[DFT-r2SCAN] La3Y3MgS8 (R-3m): B0 = 80 GPa
[DFT-r2SCAN] AsDyPt (P63/mmc): reflectivity at 450 nm = 40 %, reflectivity at 550 nm = 43 %, reflectivity at 633 nm = 45 %, reflectivity at 650 nm = 45 %
[DFT-PBEsol] Al4AsP3 (Amm2): lowest optical phonon frequency at Γ (imaginary shown as negative) = 81.45 cm-1, mean clamped-ion dielectric constant = 8.585, average lattice thermal conductivity at room temperature = 43.91 W/mK, mean κ_lat of the monoisotopic crystal at room temperature = 43.91 W/mK, mean long-wavelength refractive index = 2.930
[SevenNet-0+D3(BJ) (machine-learned potential)] Bi2SbScSe2Te4 (Pm): formation energy per atom = -0.56 eV atom⁻¹